Computed values

We ran HSEsol on GaBi8Ag7Cs16Br48 (R-3) and found that its conventional cell volume (hexagonal axes) is 8503 Å³ and its number of atoms in the cell is 240.
When Al3Co5Fe4 (Imm2) is calculated with EAM (force field), the cell volume V (Z = 2) is 292.6 Å³ and the volume per atom is 12.19 Å³.
We ran PET-OMAD-S (machine-learned potential) on Zn4ScZr (P6_3mc) and found that its unit-cell volume (12 atoms) is 192.9 Å³.
When Ag2BaTe2 (P-3m1) is calculated with WC, the unit cell volume is 148.3 Å³, the number of atoms in the cell is 5 and the volume per atom is 29.66 Å³.